BaAg2In [R-3m, #166]; r²SCAN; mean Bader basin volume V_Bader of Ba 31.2 Å³; mean Bader basin volume V_Bader of Ag 27.0 Å³; mean Bader basin volume V_Bader of In 30.4 Å³
Au2(SeO3)2(SeO4) [Cmc21, #36]; r2SCAN+rVV10; mean Bader basin volume V_Bader of Au 16.8 Å³; mean Bader basin volume V_Bader of Se 13.0 Å³; mean Bader basin volume V_Bader of O 14.2 Å³
KRh2In9 [P6/mmm, #191]; r²SCAN; mean Bader basin volume V_Bader of K 23.4 Å³; mean Bader basin volume V_Bader of Rh 20.6 Å³; mean Bader basin volume V_Bader of In 25.6 Å³
(NH4)2Nd2(CO3)(C2O4)3·2H2O [P-1, #2]; r2SCAN+rVV10; mean Bader basin volume V_Bader of N 15.0 Å³; mean Bader basin volume V_Bader of H 2.3 Å³; mean Bader basin volume V_Bader of Nd 15.6 Å³; mean Bader basin volume V_Bader of C 4.7 Å³; mean Bader basin volume V_Bader of O 15.8 Å³